Simulation summary

BiMnO3 (Pnma)
functional: r2SCAN+U
density: 8.56 g/cm3
observed: BiMnO3 (perovskite): density = 8.43 g/cm³ (from unit-cell volume)

LaRhH (No. 63)
functional: r2SCAN+rVV10
total magnetic moment per atom: 0.00 Bohr magnetons per atom

CuTe (No. 136)
functional: r2SCAN+rVV10
density: 6.73 g/cm3
decomposition energy ΔEd (compound minus competing phases): 42 meV/atom
atomization energy per atom: 3.34 eV/atom
DOS(EF): 0.12 per eV per atom
observed: CuTe (Pmmn): cohesive energy = 578 kJ/mol (heats of formation); CuTe (orthorhombic, Pmmn): density = 7.09 g/cm³ (298 K)

MgZnSe2(10-10) surface (No. 186), 3.6 Å thick film
functional: AM05
CBM depth below vacuum: 3.24 eV

CsScSnSe4 (No. 51)
functional: r2SCAN+rVV10
density: 4.49 g/cm3
atomization energy per atom: 4.02 eV/atom

Sr2YTaO6 (No. 148)
functional: HSE06 hybrid DFT
total magnetic moment per atom: 0.00 Bohr magnetons per atom

CdMnO2 (C2/m), start: HSE06
functional: G0W0@HSE06
Eg (G0W0/HSE06): 1.76 eV
minimum direct quasiparticle gap within a single spin channel (G_0W_0, HSE06 starting point): 1.93 eV
energy separation between spin-up and spin-down conduction band minima from one-shot GW on HSE06: 0.00 eV
VBM exchange splitting ΔEex (G₀W₀/HSE06): 0.00 eV

AlBN2 (No. 115), shear strain of +1.5% between the [001] and [100] directions
functional: GGA-PBEsol
Voigt–Reuss–Hill shear modulus: 182.4 GPa
Young's modulus E in the Hill approximation: 446.4 GPa
strain energy Es: 1.143 meV/atom
σ_shear: 3.043 GPa
Hill-averaged Poisson ratio: 0.224